Calculated properties

ScGaN2 (space group Pna21) by DFT-PBEsol => cell volume V 202.5 Å³, number of atoms in the cell 16, volume per atom 12.66 Å³
Ag2Cr2SnS6 (space group C2/m) by DFT-PBEsol => cell volume V (Z = 2) 475.7 Å³
SbSe₂Tl (space group R3̄m, #166) by DFT (r2SCAN) => cell volume V (hexagonal axes, 12 atoms) 345.5 Å³
LaNiN (space group P42/mmc) by DFT (r2SCAN) => cell volume V (6 atoms) 98.68 Å³, volume per atom 16.45 Å³
Mg2ZnN2 (space group C2/m) by DFT-PBEsol => cell volume V 263.8 Å³, number of formula units Z 4, volume per atom 13.19 Å³
hexagonal PRuZr by r2SCAN+rVV10 => cell volume V 136.1 Å³, number of formula units Z 3
AgClCs₂ (space group Cmcm, #63) by GAM => cell volume V (Z = 4) 776.8 Å³
Cd3S2Te (space group Cm) by hybrid DFT (HSE06) => cell volume V (Z = 4) 685.3 Å³
CuNbSe3 (space group C2/m) by MACE-MPA-0 (machine-learned potential) => cell volume V (Z = 8) 941.2 Å³
CuGaIrMg₃Y₃ (space group P6̄, #174) by DFT (r2SCAN) => cell volume V 194.3 Å³, number of formula units Z 1
MoN₂Zn (space group P6₃mc, #186) by r2SCAN+SOC => cell volume V 83.97 Å³, number of formula units Z 2
AgMnRhSn (space group F4̄3m, #216) by MACE-MPA-0 (machine-learned potential) => cell volume V 269.1 Å³, number of atoms in the cell 16
SbScSe₃ (space group P6₃/m, #176) by r2SCAN+rVV10 => cell volume V 897.0 Å³, number of atoms in the cell 30
F₁₂NiV₂ (space group P1̄, #2) by rVV10 => cell volume V (15 atoms) 185.3 Å³
Cs₄O₄Sn (space group Fddd, #70) by DFT (r2SCAN) => cell volume V (Z = 8) 1901 Å³
S₄TaTl₃ (space group I4̄3m, #217) by r2SCAN0 => cell volume V 465.6 Å³, number of atoms in the cell 16, volume per atom 29.10 Å³